Q: What does DFT (r2SCAN) give for Bi2O2S in P-3m1?
A: The energy spacing of the two uppermost valence bands is 0.75 eV.

Task: estimate the DFT (r2SCAN) result for Ca4 Cu1 Pt2 in R-3m, no. 166.
Answer: reflectance at 450 nm 50 %, reflectance at 550 nm 59 %, reflectance at 633 nm 54 % and reflectance at 650 nm 52 %

Q: What does DFT (r2SCAN) give for Cu3 S1 Ta1 Te3 in R3m, no. 160 (remark: signs depend on the cell's orientation)?
A: The SHG coefficient d22 is 32.2 pm/V, the SHG coefficient d33 is -9.73 pm/V and the SHG coefficient d31 is 4.06 pm/V.

Task: estimate the DFT (r2SCAN) result for Fe2 Ni9 Ta1 in P4/mmm, no. 123.
Answer: elastic stiffness C11 318 GPa, elastic stiffness C12 173 GPa, elastic stiffness C13 174 GPa, elastic stiffness C33 312 GPa, elastic stiffness C44 147 GPa and elastic stiffness C66 139 GPa

Q: What does DFT (r2SCAN) give for B1 Fe2 W1 in Cmcm, no. 63?
A: The elastic stiffness C11 is 422 GPa, the elastic stiffness C12 is 184 GPa, the elastic stiffness C13 is 200 GPa, the elastic stiffness C22 is 525 GPa, the elastic stiffness C23 is 126 GPa and the elastic stiffness C33 is 382 GPa.

Q: What does DFT (r2SCAN) give for Ga3 Ir4 Sc1 in P4/mmm, no. 123?
A: The shear modulus is 80.6 GPa, the Young's modulus E is 216 GPa, the Poisson coefficient is 0.34, the crystal density is 14.7 g/cm3, the incompressibility K is 223 GPa and the universal anisotropy factor AU is 1.5.

Task: estimate the r2SCAN+U result for F5 O7 V4 in P1, no. 1.
Answer: formation energy relative to the convex hull 15 meV per atom and crystal density 3.41 g/cm3

Q: What does r2SCAN+rVV10 give for AgInTe2 in I-42d?
A: The phonon cutoff frequency is 179 cm-1, the frequency of the highest longitudinal optical (LO) mode at the Γ point is 179 cm-1, the first moment of the normalized phonon density of states is 103 cm-1, the Debye characteristic temperature from the first moment of the phonon spectrum is 197 K, the largest gap in the phonon spectrum is 21 cm-1 and the zero-point vibrational energy is 19.1 meV per atom.
In the lab, it shows a Debye temperature of 156 K (chalcopyrite, calorimetric, 0 K value, low-temperature specific heat).

Q: What does DFT (r2SCAN) give for Cs4ZnCdSb2H2 in Pm (+1% uniaxial strain along [001]) (remark: doubtful)?
A: The hole conductivity effective mass (directional harmonic mean) is 0.403 m_e.

Task: estimate the DFT (r2SCAN) result for N5 Ta1 W2 in Pbca, no. 61.
Answer: formation energy per atom -0.75 eV atom⁻¹

Task: estimate the r2SCAN+U result for Co1 In1 O6 Te1 in P312, no. 149.
Answer: specific heat capacity at constant volume cV (T = 298 K) 0.397 J/(g K)

Task: estimate the DFT (r2SCAN) result for Ca1 Rh6 Sb4 in P-6m2, no. 187.
Answer: zz component of the Ca electric-field-gradient tensor in its principal axis system -0.92 ×10²¹ V/m², (Vxx − Vyy)/Vzz at the Ca site 0.00, magnitude of CQ(Ca) 0.909 MHz and highest-frequency Ca NQR line 0.195 MHz

Q: What does r2SCAN+U+rVV10 give for Cl8 Cs1 Fe2 Sn1 in C2/m, no. 12?
A: The bandgap calculated with spin–orbit coupling (SOC) is 0.00 eV.

Task: estimate the Boltzmann equation in PET-MAD, on a structure that the potential relaxed and DFT didn't result for magnesium silver antimonide (MgAgSb) in I-4c2, no. 120 (temperature: 300).
Answer: mode-averaged relative phonon linewidth ⟨Γ/ω⟩ (MLFF + BTE, 300 K) 10.74 %

Q: What does DFT (r2SCAN) give for Al4 Rh2 Si2 Sr1 in P4/mmm, no. 123?
A: The V/N is 16.8 Å³ per atom.

Task: estimate the DFT (r2SCAN) result for B4 Mo1 Nb1 Ta2 in Amm2, no. 38.
Answer: number of 5d electrons per tantalum atom in filled states 3.9, centroid of the occupied Ta 5d PDOS (EF = 0) -3.63 eV, number of 4d electrons per niobium atom in filled states 4.2, centroid of the occupied Nb 4d PDOS (EF = 0) -3.41 eV, number of 4d electrons per molybdenum atom in filled states 5.1 and centroid of the occupied Mo 4d PDOS (EF = 0) -3.54 eV